BaSrScSbO6 (F-43m) by PBEsol (remark: doubtful: the cell and its end members may not have kept one structure) -> ΔH_mix relative to Ba2ScSbO6 (Fm-3m) and Sr2ScSbO6 (Fm-3m) 3.988 meV atom⁻¹